IrCo6Ni5 (Cmmm) by PBEsol+DMFT -> linear specific heat coefficient γ 232.3 mJ/(mol K²)
Mo5W2Ta (P42/mmc, No. 131) by PBEsol+DMFT -> linear specific heat coefficient γ 10.456 mJ/(mol K²)
RuRbS2 (C2/c, No. 15), P = 1.5 GPa by PBEsol+DMFT -> linear specific heat coefficient γ 5.596 mJ/(mol K²)
Cu4IrTi (F-43m, No. 216) by PBEsol+DMFT -> linear specific heat coefficient γ 15.624 mJ/(mol K²)
ZnPt2Rh (Cmmm, No. 65), biaxial ε_∥ = -4.5%, (001) plane by PBEsol+DMFT -> linear specific heat coefficient γ 8.984 mJ/(mol K²)
NiRuIrMgC (Pmmm, No. 47) by PBEsol+DMFT -> linear specific heat coefficient γ 12.395 mJ/(mol K²)
dicobalt nitride (Co2N) (Pnnm, No. 58) by PBEsol+DMFT -> linear specific heat coefficient γ 14.745 mJ/(mol K²)
CuS (F-43m) by PBEsol+DMFT -> linear specific heat coefficient γ 3.770 mJ/(mol K²)
Ni2LaBaSb2 (P-3m1, No. 164) by PBEsol+DMFT -> linear specific heat coefficient γ 8.712 mJ/(mol K²)
CuPt4Ni4 (I4/mmm, No. 139), biaxial ε_∥ = -1.5%, (110) plane by PBEsol+DMFT -> linear specific heat coefficient γ 73.521 mJ/(mol K²)
Nb2ZrHfN4 (P3m1, No. 156), at the lattice parameters of HfZrRu2N4 by PBEsol+DMFT -> linear specific heat coefficient γ 8.360 mJ/(mol K²)
rutile vanadium dioxide (VO2) by PBEsol+DMFT -> linear specific heat coefficient γ 21.165 mJ/(mol K²)
Mn4TiHf (F-43m, No. 216) by PBEsol+DMFT -> linear specific heat coefficient γ 44.262 mJ/(mol K²)
Co5MoTi6(001) surface (Immm, No. 71), d_slab = 12.6 Å by PBEsol+DMFT -> linear specific heat coefficient γ 24.06 mJ/(mol K²)
Ag3Co3Al2 (Pm) by PBEsol+DMFT -> linear specific heat coefficient γ 111.28 mJ/(mol K²)
RhMg2 (I4/mcm, No. 140) by PBEsol+DMFT -> linear specific heat coefficient γ 2.412 mJ/(mol K²)
Ga2Fe2YC (P4/mmm, No. 123) by PBEsol+DMFT -> linear specific heat coefficient γ 18.402 mJ/(mol K²)
Ti3C2O(010) surface (C2/m, No. 12), d_slab = 4.5 Å by PBEsol+DMFT -> linear specific heat coefficient γ 4.176 mJ/(mol K²)
V3N (P6322, No. 182) by PBEsol+DMFT -> linear specific heat coefficient γ 18.128 mJ/(mol K²)
NdNiAl2 (Cmcm) by PBEsol+DMFT -> linear specific heat coefficient γ 6.376 mJ/(mol K²)
Ge2RuNbO6 (R3, No. 146) by PBEsol+DMFT -> linear specific heat coefficient γ 13.34 mJ/(mol K²)
Ni6RhCo (P4/mmm) by PBEsol+DMFT -> linear specific heat coefficient γ 134.08 mJ/(mol K²)
AuV2S4(110) surface (Imm2, No. 44), d_slab = 9.2 Å by PBEsol+DMFT -> linear specific heat coefficient γ 16.198 mJ/(mol K²)
MoTaB2 (C2, No. 5) by PBEsol+DMFT -> linear specific heat coefficient γ 3.988 mJ/(mol K²)
Sc2FeCo3 (R-3m) by PBEsol+DMFT -> linear specific heat coefficient γ 45.660 mJ/(mol K²)
RuTa2Hf3N6 (P3m1, No. 156) by PBEsol+DMFT -> linear specific heat coefficient γ 8.36 mJ/(mol K²)
FeGdC2 (Amm2, No. 38) by PBEsol+DMFT -> linear specific heat coefficient γ 13.168 mJ/(mol K²)
GaCoRuTa (F-43m, No. 216), biaxial ε_∥ = +1%, (111) plane by PBEsol+DMFT -> linear specific heat coefficient γ 18.136 mJ/(mol K²)
LiNbO3-type PbNiO3 by PBEsol+DMFT -> linear specific heat coefficient γ 12.415 mJ/(mol K²)
Al2NiPtTi2 (P-6m2, No. 187) by PBEsol+DMFT -> linear specific heat coefficient γ 14.616 mJ/(mol K²)
Nb2CuSe6 (C2/m, No. 12) by PBEsol+DMFT -> linear specific heat coefficient γ 10.152 mJ/(mol K²)
Zn4NiPtScLa (Amm2, No. 38) by PBEsol+DMFT -> linear specific heat coefficient γ 8.912 mJ/(mol K²)